- Ba15Cu8MnO24 (P1): r2SCAN+U volume of the conventional unit cell 811.2 Å³, number of formula units Z 1
- TiLi (P4/nmm): PET-MAD-S 1.6 (machine-learned potential) (remark: doubtful: it relaxed to a cell whose proportions differ from the given one's by over 8%) volume of the unit cell (Z = 2) 74.28 Å³, volume per atom 18.57 Å³
- LiNaBi2Ti4O12 (Amm2, no. 38): SevenNet-0 (machine-learned potential) unit cell volume 537.6 Å³, number of formula units Z 2
- ThS (Fm-3m, no. 225): optB86b-vdW cell volume V (8 atoms) 184.8 Å³
- YRhIrSi2 (P4/nmm): DFT-r2SCAN unit cell volume 165.3 Å³, number of formula units Z 2, volume per atom 16.53 Å³
- HfTi2Zn3 (P4/mmm, no. 123): PET-OMat-S (machine-learned potential) volume of the unit cell 98.25 Å³, number of formula units Z 1
- Ti2SiGeO8 (I-4m2, no. 119): DFT-PBEsol volume of the conventional unit cell 241.9 Å³, number of formula units Z 2
- cubic SrTiO3 (Pm-3m, no. 221): PET-MAD-S 1.6 (machine-learned potential) volume of the unit cell (5 atoms) 59.58 Å³, volume per atom 11.92 Å³
- Pb2HfO4 (I4/mmm, no. 139): DFT-HSE06 cell volume 217.1 Å³, number of formula units Z 2, volume per atom 15.51 Å³
- Rb2NbVBr6 (P-6m2, no. 187): r2SCAN+U+rVV10 unit-cell volume (Z = 2) 598.2 Å³
- SrCu3S3 (R-3, no. 148): DFT-r2SCAN volume of the conventional unit cell (hexagonal axes, 42 atoms) 803.9 Å³
- Nb3CoC4 (Pm-3m, no. 221): PET-OMat-S (machine-learned potential) unit-cell volume 86.75 Å³, number of formula units Z 1, volume per atom 10.84 Å³